Q: What does DFT-PBEsol give for zircon-type yttrium orthovanadate (carriers: electrons, per-atom: 0.05)?
A: The superconducting critical temperature T_c with 0.05 extra electrons per atom is 0.0 K, the T_c (anisotropic, 0.05 e⁻/atom doping) is 0.0 K, the EPC constant λ for n-type doping of 0.05 electrons/atom is 0.060 and the logarithmic average phonon frequency ω_log at a doping of 0.05 electrons per atom is 32.0 meV.